Si5C3 [No. 160], +2% uniaxial deformation along [0001] by rMS-RPBEl → average DOS within approximately ±0.2 eV of the Fermi level 0.167 states/eV per atom
Ti2TaSn [No. 131], (001) plane strained biaxially by +2%, remaining dimensions unchanged by HLE17 → average DOS within approximately ±0.2 eV of the Fermi level 1.878 states/eV per atom
Ba2LaO3 [No. 71], (010)-oriented surface, 10.6 Å slab by rev-vdW-DF2 → average DOS within approximately ±0.2 eV of the Fermi level 0.419 states/eV per atom
Pt7Al [No. 225] by r2SCAN+SOC (remark: doubtful: the average over energy may be far from the value at the Fermi level itself, and can even change the other way) → average DOS within approximately ±0.2 eV of the Fermi level 0.943 states/eV per atom
Zn2GaAl [C2/m], at 12 GPa by AM05 → average DOS within approximately ±0.2 eV of the Fermi level 0.281 states/eV per atom, avg. Fermi velocity vF 13.84 10⁵ m/s
Cr3C2 (trichromium dicarbide) [No. 63], [010] axis strained by +2.4%, remaining dimensions unchanged by DFT-LDA → average DOS within approximately ±0.2 eV of the Fermi level 0.726 states/eV per atom
NbV3Mo2Si2 [No. 25], +1% uniaxial deformation along [010] by HSE → average DOS within approximately ±0.2 eV of the Fermi level 0.307 states/eV per atom, ΔE vs. the undeformed cell 1.669 meV atom⁻¹, stress along the uniaxial loading direction (positive for tension) 3.825 GPa
Mn2Ga2Sn, (0001) surface slab, thickness: approx. 15 Å, indexing: ordered cell by vdW-DF2 → average DOS within approximately ±0.2 eV of the Fermi level 0.753 states/eV per atom, spin polarisation of the electronic states near the Fermi level -27.09 %, max. atomic spin moment ms 2.454 μ_B
purple plague (AuAl2) [Fm-3m], -1% biaxial strain in the (111) plane by HSE → average DOS within approximately ±0.2 eV of the Fermi level 0.264 states/eV per atom, avg. Fermi velocity vF 12.24 10⁵ m/s, ΔE vs. the undeformed cell 1.546 meV atom⁻¹, average in-plane stress (σxx + σyy)/2 (tensile > 0) -1.412 GPa
WMoPt2 [Pmm2] by OFR2 → average DOS within approximately ±0.2 eV of the Fermi level 0.685 states/eV per atom, avg. Fermi velocity vF 3.816 10⁵ m/s
Hf4InGaN2 [No. 187] by GGA-PBEsol → average DOS within approximately ±0.2 eV of the Fermi level 0.306 states/eV per atom
HfZn2 [No. 164] by r2SCAN+SOC → average DOS within approximately ±0.2 eV of the Fermi level 0.354 states/eV per atom
Pd2AuIn2 [P4/mbm] by r²SCAN → average DOS within approximately ±0.2 eV of the Fermi level 0.318 states/eV per atom
Mg3GaN [No. 221] by DFT-LDA → average DOS within approximately ±0.2 eV of the Fermi level 0.311 states/eV per atom
TiMo2 [No. 139], (110)-oriented surface, 6.6 Å slab by r2SCAN+SOC → average DOS within approximately ±0.2 eV of the Fermi level 1.114 states/eV per atom
P (elemental phosphorus) [No. 164] by LDA (VWN) → average DOS within approximately ±0.2 eV of the Fermi level 0.207 states/eV per atom, avg. Fermi velocity vF 6.840 10⁵ m/s
MgScTa [No. 107] by GGA-PBEsol → average DOS within approximately ±0.2 eV of the Fermi level 0.582 states/eV per atom, avg. Fermi velocity vF 2.518 10⁵ m/s, modulus of rigidity (Hill average) 33.37 GPa, Hill-averaged Young's modulus 87.38 GPa, elastic stiffness c11 177.4 GPa, elastic stiffness c12 19.84 GPa
Pt2CuAl [No. 47] by WC → average DOS within approximately ±0.2 eV of the Fermi level 0.235 states/eV per atom, avg. Fermi velocity vF 8.459 10⁵ m/s
Ti5Au2Al [No. 139], (100)-oriented surface, 4.0 Å slab by r²SCAN → average DOS within approximately ±0.2 eV of the Fermi level 1.419 states/eV per atom
La3CoSn [Pm-3m] by optB86b-vdW+U → average DOS within approximately ±0.2 eV of the Fermi level 0.781 states/eV per atom
PbSiGe2 [No. 38] by r²SCAN → average DOS within approximately ±0.2 eV of the Fermi level 0.060 states/eV per atom
AgInSn [P63mc] by AM05 → average DOS within approximately ±0.2 eV of the Fermi level 0.442 states/eV per atom
Ru3Co2Rh3 [No. 25], pressure: 5 GPa by r²SCAN → average DOS within approximately ±0.2 eV of the Fermi level 1.030 states/eV per atom, spin polarisation of the electronic states near the Fermi level 4.64 %, max. atomic spin moment ms 1.829 μ_B
Ba5O4 [I4/m], (100) surface, 8.7 Å film by GGA-PBEsol → average DOS within approximately ±0.2 eV of the Fermi level 0.463 states/eV per atom